Calculated properties

Ti(0001)/SrHfO3(001) (orthorhombic perovskite structure) was studied in r2SCAN+rVV10 (remark: this method failed a lab check: a work of adhesion's change between two substrates), where its work of separation equals 2.36 J/m², its work of adhesion (at most twice the metal's surface energy) equals 2.36 J/m² and its contact angle equals 91 degrees.

Within GGA-PBEsol, iron cadmium boride (Fe3Cd2B2) (Cmmm) is found to have a density of 8.470 g/cm³, a mean distance to the nearest neighbour of 2.238 Å, a lattice constant a of 2.849 Å, a lattice constant b of 20.26 Å, a lattice constant c of 2.812 Å and a mean distance from the Cd site to its 14 nearest neighbours of 2.885 Å.